Calculated properties

Ca<sub>2</sub>Ni<sub>2</sub>Ga in C2/m, No. 12 by r²SCAN → N(E) within ~0.4 eV of E<sub>F</sub> 0.533 states/eV per atom
SrRhAuGa<sub>2</sub> in P4/nmm, No. 129, V<sub>Sr</sub> (q = 0) defect, 30 atoms/cell by r2SCAN+SOC → N(E) within ~0.4 eV of E<sub>F</sub> 0.397 states/eV per atom